Mo3GaC2 (space group P63/mmc); DFT-PBEsol; bulk modulus: 238 GPa
Sc6Ag5In (space group Cmmm); DFT (r2SCAN); bulk modulus: 86 GPa
Co3NiRh4 (space group I4/mmm); DFT (r2SCAN); bulk modulus: 221 GPa
MoGeO2 (space group C2/m); rVV10; bulk modulus: 132 GPa
YAl3Ge3 (space group R-3); DFT (r2SCAN); bulk modulus: 67 GPa
MgCdSi2Sb2As2 (space group C2); PET-OMAD-S (machine-learned potential); bulk modulus: 53 GPa
Mg3TeSe2 (space group Cc); r2SCAN+rVV10; bulk modulus: 46 GPa
barium zinc fluoride (BaZnF4) (space group Cmc21); LAK, Reuss's bound, as under hydrostatic pressure; bulk modulus: 61 GPa
BaLaCuTiO6 (space group Pmma); DFT (r2SCAN); bulk modulus: 183 GPa
BiMn2O6 (space group P-31m); r2SCAN+U; bulk modulus: 176 GPa
Mn3Cr2Nb(PO4)6 (space group P1); r2SCAN+U; bulk modulus: 121 GPa
Cs2InHfV3O12 (space group P213); r2SCAN+U; bulk modulus: 63 GPa
lithium metasilicate (Li2SiO3) (space group Cmc21); DFT (r2SCAN); bulk modulus: 82 GPa
Y3BiO3 (space group C2/m); DFT (r2SCAN); bulk modulus: 103 GPa
Sr3Zn4Ge2 (space group C2/m); DFT (r2SCAN); bulk modulus: 46 GPa
Ti2AsTe2 (space group R-3m); r2SCAN+rVV10; bulk modulus: 44 GPa